Within r2SCAN meta-GGA, Cr3MnGa2 in P4/mmm is found to have a cell volume V of 83.88 Å³, a number of formula units Z of 1 and a volume per atom of 13.98 Å³.
Ba₅Sr₄ in I4/mmm was studied in PET-MAD-S 1.6 (machine-learned potential), where its conventional cell volume (18 atoms) equals 1070 Å³.